Computed values

According to PET-OMat-S (machine-learned potential), monoclinic Nb$_{4}$TaZrN$_{6}$ (space group C2/m) has a unit cell volume of 269.0 Å³ and a number of atoms in the cell of 24.
At the r2SCAN+rVV10 level, monoclinic PaAuKTe$_{4}$ (space group P2$_{1}$/m) shows a unit cell volume (14 atoms) of 436.4 Å³.
At the DFT-LDA level, trigonal Al$_{9}$TiY$_{2}$ (space group P$\bar{3}$m1) shows a unit cell volume (12 atoms) of 205.3 Å³.
According to r2SCAN meta-GGA, monoclinic ErLuO$_{4}$ (space group Cm) has a volume of the conventional unit cell of 146.9 Å³, a number of atoms in the cell of 12 and a volume per atom of 12.24 Å³.
According to DFT (PBEsol), tetragonal PdMg$_{2}$H$_{4}$ (space group I4/mmm) has a unit cell volume of 125.2 Å³ and a number of formula units Z of 2.
According to MACE-MPA-0 (machine-learned potential), trigonal Al$_{3}$Cu$_{2}$ (space group P$\bar{3}$m1) has a cell volume of 74.16 Å³ and a number of atoms in the cell of 5.
According to DFT (PBEsol), tetragonal Pb$_{4}$GeSe$_{2}$Te$_{3}$ (space group I4mm) has a cell volume V of 602.0 Å³ and a number of formula units Z of 2.
At the DFT-LDA level, orthorhombic GeTiO$_{4}$ (space group Cmmm) shows a cell volume V of 115.4 Å³ and a number of atoms in the cell of 12.
According to r2SCAN+rVV10, Zn2TiTe4 (space group Pm) has a volume of the unit cell (70 atoms) of 1985 Å³.
According to DFT (PBEsol), rhombohedral ZnHgTe$_{2}$ (space group R3m) has a volume of the conventional unit cell (hexagonal axes) of 749.5 Å³, a number of formula units Z of 6 and a volume per atom of 31.23 Å³.
According to PET-MAD-S 1.6 (machine-learned potential), rhombohedral Al$_{2}$In$_{3}$As$_{4}$Sb (space group R3m) has a cell volume (hexagonal axes) of 819.4 Å³, a number of formula units Z of 3 and a volume per atom of 27.31 Å³.
At the r2SCAN+rVV10 level, hexagonal Mo$_{3}$KSi$_{6}$N$_{12}$ (space group P$\bar{6}$2m) shows a unit cell volume of 271.0 Å³ and a number of formula units Z of 1.
According to r2SCAN+rVV10, orthorhombic LiF·2H$_{2}$O (space group Pna2$_{1}$) has a cell volume V of 273.0 Å³ and a number of formula units Z of 4.
According to DFT-LDA, ordered Hf$_{0.5}$Zr$_{0.5}$O$_{2}$ (space group Cmmm) has a unit cell volume of 146.1 Å³ and a number of atoms in the cell of 12.
At the DFT (PBE) level, tetragonal Co$_{5}$Mn$_{3}$C$_{2}$ (space group P4/mbm) shows a volume of the conventional unit cell of 203.6 Å³, a number of atoms in the cell of 20 and a volume per atom of 10.18 Å³.
At the MACE-MPA-0 (machine-learned potential) level, rhombohedral Mo$_{3}$Al (space group R$\bar{3}$m) shows a cell volume (hexagonal axes) of 185.2 Å³ and a number of atoms in the cell of 12.
At the DFT (PBEsol) level, trigonal Zn$_{2}$Pb$_{2}$S$_{3}$Se (space group P3m1) shows a unit cell volume of 209.8 Å³, a number of formula units Z of 1 and a volume per atom of 26.22 Å³.
At the DFT-LDA level, InGa3Sb4 (space group P-43m) shows a volume of the unit cell of 234.2 Å³, a number of formula units Z of 1 and a volume per atom of 29.28 Å³.
According to DFT (PBEsol), Hf4NiPd7Al4 (space group P-43m) has a cell volume of 252.1 Å³ and a number of atoms in the cell of 16.
At the r2SCAN meta-GGA level, B2 CoFe (space group Pm$\bar{3}$m) shows a conventional cell volume (2 atoms) of 22.80 Å³.
At the r2SCAN meta-GGA level, rhombohedral HgCdSTe (space group R3m) shows a unit-cell volume (hexagonal axes) of 365.4 Å³ and a number of formula units Z of 3.
At the r2SCAN+rVV10 level, orthorhombic ordered Hf$_{0.5}$Zr$_{0.5}$Se (space group Pmma) shows a conventional cell volume of 158.6 Å³ and a number of atoms in the cell of 8.
According to r2SCAN+rVV10, monoclinic PuCdRbS$_{3}$ (space group P2$_{1}$/m) has a cell volume V of 346.4 Å³ and a number of formula units Z of 2.
According to r2SCAN meta-GGA, orthorhombic IrOsRuRe (space group Amm2) has a cell volume V (16 atoms) of 224.3 Å³.